Calculated properties

When NiSc$_{2}$P (Amm2) is calculated with r2SCAN meta-GGA, the Bader volume averaged over Sc sites is 11.2 Å3, the Bader volume averaged over Ni sites is 21.0 Å3 and the Bader volume averaged over P sites is 23.2 Å3.

We ran DFT (PBEsol) on Ga$_{3}$InPSb$_{2}$As (Pmm2) (-3% uniaxial strain along [001]) and found that its mean atomic volume is 26 Å³ per atom.

When Be$_{3}$HgS$_{2}$Se$_{2}$ (Pmm2) is calculated with MACE-MPA-0 (machine-learned potential), the mean atomic volume is 19 Å³ per atom.

When SrCeAg2F8 (Pmmm) is calculated with r²SCAN shifted to the HSE06 gap, the RI (long-wavelength limit) is 1.82, the optical dielectric constant is 3.31, the n(589 nm) is 1.95, the long-wavelength birefringence is 0.132, the Δn(589 nm) is 0.628 and the direct absorption onset at α = 1 μm⁻¹ is 1.83 eV.

When Mn$_{3}$Sm$_{2}$Sb$_{4}$S$_{12}$ (C2/m) is calculated with vdW-DF2, the E$_{f}$ is -0.9 eV atom⁻¹.

When SnMnSr$_{2}$O$_{6}$ (I4/m) is calculated with HSE06 hybrid DFT, the calculated E$_{gap}$ is 2.1 eV.

We ran r2SCAN meta-GGA on PbNa$_{2}$GeSe$_{4}$ (Cm) (+1.5% biaxial strain in the (010) plane) and found that its lowest ω$_{opt}$(Γ) (< 0 if imaginary) is 35.10 cm^-1.

When Cr$_{4}$Sc$_{2}$Si$_{5}$ (Ibam) is calculated with r2SCAN meta-GGA, the E$_{f}$ is -0.5 eV atom⁻¹.

When a-Sc$_{0.6}$Hf$_{0.4}$O$_{1.46}$N$_{0.16}$/4H-SiC is calculated with r²SCAN with hybrid band edges (remark: a learned potential made the glass), the ΔE$_{v}$ (barrier for holes) is 1.77 eV.

When Co$_{9}$ZrLa$_{2}$ (R$\bar{3}$m) is calculated with r2SCAN meta-GGA, the cobalt 3d occupation number per atom is 7.8 and the E$_{F}$-referenced center of mass of the occupied Co 3d partial DOS is -2.45 eV.

We ran r2SCAN meta-GGA on AgAu2Bi (P4/mmm) and found that its bandwidth of hyperbolic dispersion is 0.00 eV and its mean interband ε″ (800–2500 nm) is 40.

When the 99Ru Mössbauer spectrum of Ru$_{3}$MnV$_{4}$ (P4/mmm) is calculated with r2SCAN meta-GGA, the mean IS (vs. metallic Ru) is 0.08 mm/s.

We ran HSE06 hybrid DFT on C on Si's site next to interstitial N in 4H-SiC (P63mc) (remark: C_Si–N_i(0) can rearrange into a lower defect; C_Si–N_i can rearrange into a lower defect) and found that its net spin moment at charge 0 is 1 μ_B.

We ran r²SCAN+rVV10 on titanium dioxide (110) [P4$_{2}$/mnm] on an Ag$_{3}$AsSe$_{3}$(11$\bar{2}$0) substrate, lattice match 2 and found that its work of separation is 0.624 J m-2, its minimum distance across the interface d$_{min}$ is 2.28 angstrom and its interface dipole is 0.371 eV.

We ran r²SCAN+rVV10 on arsenic(0001) on a monoclinic hafnium oxide (10$\bar{1}$) substrate and found that its minimum distance across the interface d$_{min}$ is 1.88 angstrom and its interface dipole is 0.20 eV.

We ran r2SCAN meta-GGA on AgPdS$_{2}$O$_{8}$ (C2/m) and found that its Ag-projected ⟨ω$_{ph}$⟩ is 81 cm^-1, its Pd-projected ⟨ω$_{ph}$⟩ is 197 cm^-1, its S-projected ⟨ω$_{ph}$⟩ is 645 cm^-1 and its O-projected ⟨ω$_{ph}$⟩ is 492 cm^-1.